Computed values

r²SCAN+rVV10 gives Y6GaSe4 (Cmcm) a unit cell volume of 1093 Å³ and a number of atoms in the cell of 44.
r²SCAN+rVV10 gives SrBiI (P4/nmm) a unit cell volume of 211.4 Å³ and a number of atoms in the cell of 6.
MACE-MPA-0+D3(BJ) (machine-learned potential) gives Bi5SbTe9 (Cm) a unit cell volume (Z = 2) of 1006 Å³.
PBEsol gives ReCl3 (R-3m) (remark: it relaxed far from the starting structure) a unit cell volume (hexagonal axes, Z = 18) of 2068 Å³.
SevenNet-0 (machine-learned potential) predicts that CoRuGeSi (Pmn21) has a cell volume of 107.8 Å³ and a number of formula units Z of 2.
HSEsol gives MgAu2HfS4 (C2/c) a unit cell volume (32 atoms) of 701.4 Å³.
r²SCAN+rVV10 predicts that Ta3Mn3Co3AlGa2 (Imm2) has a unit cell volume (24 atoms) of 304.9 Å³ and a volume per atom of 12.70 Å³.
r2SCAN gives PON (P32) a cell volume (Z = 3) of 100.6 Å³.
r2SCAN predicts that Zn13AlO14 (P3) has a unit-cell volume (Z = 1) of 330.4 Å³ and a volume per atom of 11.80 Å³.
r²SCAN+rVV10 gives La5IrS4 (I4/mmm) a unit cell volume of 510.8 Å³, a number of atoms in the cell of 20 and a volume per atom of 25.54 Å³.
HSE06 gives Cd2CuZnO4 (P-42m) a unit cell volume of 108.2 Å³, a number of atoms in the cell of 8 and a volume per atom of 13.52 Å³.
r2SCAN predicts that Sn5S2SeTe2 (C2/m) has a unit-cell volume of 560.5 Å³ and a number of formula units Z of 2.
WC gives Ge3Sn3N8 (Pm) a unit cell volume of 201.6 Å³ and a number of formula units Z of 1.
PBE predicts that Zr5NiPb3 (P63/mcm) has a unit-cell volume of 395.8 Å³, a number of atoms in the cell of 18 and a volume per atom of 21.99 Å³.
revPBE gives zinc-blende ZnO a unit cell volume (8 atoms) of 101.4 Å³.
r2SCAN gives Mg2SnGeP4 (I-4) a unit cell volume of 376.3 Å³, a number of formula units Z of 2 and a volume per atom of 23.52 Å³.